DFT results

| crystal | symmetry | system | functional | result |
|---|---|---|---|---|
| FeCo2Pd | P4/mmm | - | MACE-MPA-0 (machine-learned potential) | lowest optical phonon at the zone centre (negative if imaginary) 113.5 cm⁻¹ |
| Ag2MgF8 | P21/c | at 300 K | r2SCAN | median speed (heat carriers along the best direction) 1.5 km/s; median lifetime (heat carriers along the best direction) 5.5 ps |
| Cs3Rb4NaCl8 | R-3m, #166 | - | r²SCAN+rVV10 | calculated band gap 5.2 eV |
| FeCl3 | P312, #149 | temperature: 300 K | r²SCAN+U+rVV10 | lattice thermal conductivity within one 100 nm grain (a) 3.5 W/(m K); lattice thermal conductivity within one 100 nm grain (b) 3.5 W/(m K); lattice thermal conductivity within one 100 nm grain (c) 0.65 W/(m K) |
| RbTlAsS3 | C2/m | - | r²SCAN+rVV10 | energy above hull 62 meV/atom; cohesive energy 3.18 eV/atom; density 4.32 g/cm³; formation energy with spin-orbit coupling -0.582 eV/atom |
| MgBeSi2As4 | I-4 | - | TASK | mean electron mass 0.36 m_e |
| Rb4PoO | Cmcm | - | r²SCAN+rVV10 shifted to the HSE06 gap | calculated onset above band gap 0.21 eV; onset of direct absorption at 10 per μm 3.15 eV; direct absorption at 589 nm 1.2 per μm; efficiency of an ideal solar cell 0.5 μm thick by direct absorption 18.2 % |
| Tl2MnSiS4 | C2/c, #15 | - | r²SCAN+rVV10 | field gradient Vzz (Si) -0.33 ×10²¹ V/m²; field gradient's asymmetry (Si) 0.07 |